Computed values

VCr5Ir6 in Immm was studied in r²SCAN, where its states at the Fermi level equals 0.90 per eV per atom.
Within r²SCAN, Li2NiP2S6 in P312 is found to have a largest spin moment within a sphere of 1.44 μB.